First-principles data

At the r2SCAN meta-GGA level, AgZn₂AlO₄ (space group I4̄2m) shows a hull distance of 91 meV/atom, an energy of cohesion of 4.41 eV atom⁻¹ and a crystallographic density Dx of 5.65 g/cm³. At the r2SCAN+rVV10 level, Cs₂LiScSb₂ (space group Ibam) shows a hull distance of 0.0 meV/atom, an energy of cohesion of 3.04 eV atom⁻¹, a crystallographic density Dx of 4.26 g/cm³ and a DFT+SOC formation energy of -0.873 eV atom⁻¹. At the r2SCAN+rVV10 level, C8H10N6O5 (space group P21) shows a hull distance of 392 meV/atom, an energy of cohesion of 4.62 eV atom⁻¹ and a crystallographic density Dx of 1.62 g/cm³. According to r2SCAN meta-GGA, BaMn₃(PO₄)₃ (space group Imma) has a hull distance of 0.0 meV/atom, an energy of cohesion of 5.47 eV atom⁻¹ and a crystallographic density Dx of 4.00 g/cm³. According to r2SCAN meta-GGA, TlAc(PO₄)₂ (space group R3̄) has a hull distance of 32 meV/atom, an energy of cohesion of 5.44 eV atom⁻¹, a crystallographic density Dx of 6.83 g/cm³ and a DFT+SOC formation energy of -2.504 eV atom⁻¹. At the r2SCAN meta-GGA level, PrPmO₂S (space group P3m1) (remark: 4f levels left out) shows a hull distance of 3 meV/atom and a crystallographic density Dx of 6.21 g/cm³. According to r2SCAN+rVV10, In(SeH)Se (space group Cc) has a hull distance of 6 meV/atom, an energy of cohesion of 3.02 eV atom⁻¹ and a crystallographic density Dx of 4.67 g/cm³. According to r2SCAN meta-GGA, CeCrS₃ (space group Pnma) has a hull distance of 0.0 meV/atom, an energy of cohesion of 5.01 eV atom⁻¹ and a crystallographic density Dx of 4.94 g/cm³. According to r2SCAN meta-GGA, SmMnSbO (space group P4/nmm) (remark: 4f levels left out) has a hull distance of 0.0 meV/atom, a crystallographic density Dx of 7.01 g/cm³, a net magnetic moment excluding 4f moments of 0.00 μB per formula unit and a DFT+SOC formation energy of -1.943 eV atom⁻¹. At the r2SCAN+rVV10 level, C₁₂H₁₀Cu₃I₃N₆ (space group P1̄) shows a hull distance of 238 meV/atom, an energy of cohesion of 4.74 eV atom⁻¹, a crystallographic density Dx of 3.06 g/cm³ and a DFT+SOC formation energy of 0.009 eV atom⁻¹. At the r2SCAN+rVV10 level, C13H10ClNO3S (space group P-1) shows a hull distance of 277 meV/atom, an energy of cohesion of 5.07 eV atom⁻¹ and a crystallographic density Dx of 1.69 g/cm³. At the r2SCAN+rVV10 level, LiAgCl₄ (space group C2/c) shows a hull distance of 17 meV/atom, an energy of cohesion of 2.69 eV atom⁻¹ and a crystallographic density Dx of 3.23 g/cm³. At the r2SCAN meta-GGA level, CdPdNpO₆ (space group P3̄1c) shows a hull distance of 51 meV/atom, an energy of cohesion of 4.72 eV atom⁻¹, a crystallographic density Dx of 7.74 g/cm³ and a DFT+SOC formation energy of -1.806 eV atom⁻¹. At the r2SCAN meta-GGA level, RbYSiO4 (space group P21/m) shows a hull distance of 29 meV/atom, an energy of cohesion of 6.12 eV atom⁻¹ and a crystallographic density Dx of 3.93 g/cm³. According to r2SCAN+rVV10, NaInPaBr6 (space group P-31c) has a hull distance of 22 meV/atom, an energy of cohesion of 3.66 eV atom⁻¹, a crystallographic density Dx of 4.38 g/cm³ and a DFT+SOC formation energy of -1.488 eV atom⁻¹. At the r2SCAN+rVV10 level, Cs₂PdBrCl₃ (space group Amm2) shows a hull distance of 12 meV/atom, an energy of cohesion of 3.24 eV atom⁻¹ and a crystallographic density Dx of 3.58 g/cm³. At the r2SCAN+rVV10 level, NaScSn₂Cl₈ (space group P2/m) shows a hull distance of 47 meV/atom, an energy of cohesion of 3.66 eV atom⁻¹, a crystallographic density Dx of 2.99 g/cm³ and a DFT+SOC formation energy of -1.755 eV atom⁻¹. At the r2SCAN meta-GGA level, Rb₄PbO₃ (space group Pbca) shows a hull distance of 0.0 meV/atom, an energy of cohesion of 3.10 eV atom⁻¹, a crystallographic density Dx of 4.95 g/cm³ and a DFT+SOC formation energy of -1.288 eV atom⁻¹. According to r2SCAN+rVV10, C₇H₁₃N₁₃O₅ (space group P1̄) has a hull distance of 333 meV/atom, an energy of cohesion of 4.41 eV atom⁻¹ and a crystallographic density Dx of 1.68 g/cm³. At the r2SCAN meta-GGA level, EuI₂·2H₂O (space group C2/c) shows a hull distance of 0.0 meV/atom, an energy of cohesion of 3.53 eV atom⁻¹, a crystallographic density Dx of 4.58 g/cm³ and a DFT+SOC formation energy of -1.334 eV atom⁻¹. According to r2SCAN+rVV10, C₁₄H₁₄Zr (space group Cc) has a hull distance of 211 meV/atom, an energy of cohesion of 5.07 eV atom⁻¹ and a crystallographic density Dx of 1.68 g/cm³. At the r2SCAN meta-GGA level, Pb₂GdSbO₆ (space group C2/m) shows a hull distance of 40 meV/atom, an energy of cohesion of 4.94 eV atom⁻¹, a crystallographic density Dx of 8.95 g/cm³ and a DFT+SOC formation energy of -1.946 eV atom⁻¹. At the r2SCAN meta-GGA level, LaAlMoO6 (space group P312) shows a hull distance of 69 meV/atom, an energy of cohesion of 6.30 eV atom⁻¹ and a crystallographic density Dx of 5.19 g/cm³. According to r2SCAN+rVV10, KTlTe (space group Pnma) has a hull distance of 10 meV/atom, an energy of cohesion of 2.70 eV atom⁻¹, a crystallographic density Dx of 5.57 g/cm³ and a DFT+SOC formation energy of -0.744 eV atom⁻¹. According to r2SCAN+U, TlPu(CO3)2 (space group C2/c) has a hull distance of 0.0 meV/atom and a crystallographic density Dx of 6.53 g/cm³. At the r2SCAN meta-GGA level, ZnPdF₄ (space group C2/c) shows a hull distance of 65 meV/atom, an energy of cohesion of 3.45 eV atom⁻¹ and a crystallographic density Dx of 5.55 g/cm³. At the r2SCAN+U level, ScCrF₅ (space group P2₁/c) shows a hull distance of 24 meV/atom and a crystallographic density Dx of 3.07 g/cm³. At the r2SCAN+U level, CsPu2Cl7 (space group Cmmm) shows a hull distance of 6 meV/atom and a crystallographic density Dx of 4.30 g/cm³. According to r2SCAN+rVV10, ordered Mg₀.₅Zn₀.₅Se (space group Pmn2₁) has a hull distance of 25 meV/atom, an energy of cohesion of 3.35 eV atom⁻¹ and a crystallographic density Dx of 4.25 g/cm³. At the r2SCAN+U level, PbNiPdO₄ (space group Imma) shows a hull distance of 57 meV/atom, a crystallographic density Dx of 7.97 g/cm³ and a DFT+SOC formation energy of -0.943 eV atom⁻¹. At the r2SCAN meta-GGA level, YCuOTe (space group P4/nmm) shows a hull distance of 43 meV/atom, an energy of cohesion of 5.30 eV atom⁻¹, a crystallographic density Dx of 6.60 g/cm³ and a DFT+SOC formation energy of -2.014 eV atom⁻¹. According to r2SCAN+rVV10, Cs₂P₂S₆ (space group Immm) has a hull distance of 0.0 meV/atom, an energy of cohesion of 3.56 eV atom⁻¹ and a crystallographic density Dx of 2.94 g/cm³.